Calculated properties

VASP (PBEsol) gives a crystal of MoS2 grown under hydrogen at 10^0 bar, anion share 0.75 and a temperature of 1100 °C, with phosphorus doping of 10^17.85 per cm³ (remark: hydrogen from H2 or its compound with the anion, whichever gives it the lower chemical potential; in holes, at the solubility limit) a log10 of the doping limit in cm⁻³ of 18.26.

r²SCAN+rVV10 predicts that rhombohedral Ti3As2S6 (space group R-3m, no. 166) has a ρ of 3.68 g/cm^3, an energy above the convex hull of competing phases of 4 meV per atom, a cohesion energy of 4.81 eV/atom and a density of states at the Fermi level of 0.22 per eV per atom.

DFT-PBEsol gives monoclinic Al2GaAsSb2 (space group Cm, no. 8) a conduction-band effective mass of 0.18 m0.

DFT-PBE predicts that the (101) face of L10 CuNi (film 10.0 angstroms in thickness) has a computed band gap of 0.00 eV.

r²SCAN+rVV10 predicts that tetragonal FeMnAs has a ρ of 7.12 g/cm^3, an energy above the convex hull of competing phases of 3 meV per atom, a cohesion energy of 4.12 eV/atom and a density of states at the Fermi level of 0.04 per eV per atom.

MACE-MPA-0 (machine-learned potential) predicts that AlNbO4 (space group P-4m2) (remark: doubtful: the cell is unstable against strain in DFT) has an elastic modulus C11 of 332.0 GPa, an elastic modulus C12 of 256.9 GPa, an elastic modulus C13 of 78.20 GPa, an elastic modulus C33 of 265.2 GPa and an elastic modulus C44 of -426.2 GPa.

r²SCAN+rVV10 predicts that WRuSn (space group F-43m) has an E_form of 0.11 eV/atom.

r²SCAN+rVV10 gives BeV2O6 (space group C2) an E_form of -2.58 eV/atom.